Calculated properties

r2SCAN predicts that YRhWO6 (P21) has a cell volume of 221.0 Å³ and a number of atoms in the cell of 18.
PET-OMat-S+D3(BJ) (machine-learned potential) predicts that ordered BeI₀.₅Br₁.₅ (Cm) has a unit cell volume of 342.0 Å³ and a number of atoms in the cell of 12.
r2SCAN predicts that γ'-MoC (P63/mmc) has a cell volume V of 83.33 Å³ and a number of atoms in the cell of 8.
r2SCAN predicts that LaAu₂In₂ (P4/nmm) has a unit cell volume of 242.3 Å³ and a number of formula units Z of 2.